Simulation summary

crystal & symmetry & functional & resistivity times mean free path, ρλ (mean over directions) [10⁻¹⁶ Ω m²] & resistivity times mean free path, ρλ (in the basal plane) [10⁻¹⁶ Ω m²] & resistivity times mean free path, ρλ (along c) [10⁻¹⁶ Ω m²] & Poisson's ratio (Hill average) & longitudinal speed of sound in a polycrystal [km/s] & transverse speed of sound in a polycrystal [km/s] \\
\hline
NbRuIr2 & No. 123 & PBEsol & 7.587 & 8.095 & 6.741 & 0.256 & 5.951 & 3.406 \\